tetragonal In5La4Sr [P4/mmm] by r²SCAN → interband contribution to ε_2 at 0.5 eV 38, interband contribution to ε_2 at 0.75 eV 33, interband contribution to ε_2 at 1 eV 41, interband contribution to ε_2 at 1.25 eV 39, interband contribution to ε_2 at 1.5 eV 30, interband contribution to ε_2 at 2 eV 22
orthorhombic CoHfAs [Pnma] by r²SCAN → interband contribution to ε_2 at 3 eV 16, interband contribution to ε_2 at 5 eV 9.4